Formula & Symmetry & Functional & Result \\
\hline
Ba₇CaO₂₄Sn₈ & Pm3̄m, cubic & SevenNet-l3i5+D3(BJ) (machine-learned potential) & volume of the conventional unit cell (40 atoms) 570.6 Å³ \\
Cd₂Hg₂SeTe₃ & R3m, rhombohedral & r2SCAN meta-GGA & volume of the unit cell (hexagonal axes, 24 atoms) 809.4 Å³ \\
rock-salt HgSe & Fm3̄m, cubic & DFT (PBEsol) & conventional cell volume 182.6 Å³; number of atoms in the cell 8; volume per atom 22.82 Å³ \\
orthorhombic LaO₃Sc & Pnma, orthorhombic & rev-vdW-DF2 & volume of the unit cell 265.8 Å³; number of formula units Z 4 \\